Calculated properties

Y$_{3}$Sc$_{3}$CuSi$_{2}$ (P$\bar{6}$2m, hexagonal) / DFT-r2SCAN / conventional cell volume (9 atoms) 203.5 Å³
SmMo$_{2}$Co$_{10}$ (Immm, orthorhombic) / DFT-PBE / unit cell volume (26 atoms) 334.4 Å³ / volume per atom 12.86 Å³
Hf$_{3}$Zr$_{3}$PtCu (R3, rhombohedral) / DFT-HSE06 / unit-cell volume (hexagonal axes) 478.4 Å³ / number of atoms in the cell 24 / volume per atom 19.93 Å³
Nb$_{3}$In (P4/mmm, tetragonal) / DFT-r2SCAN / volume of the unit cell (4 atoms) 75.40 Å³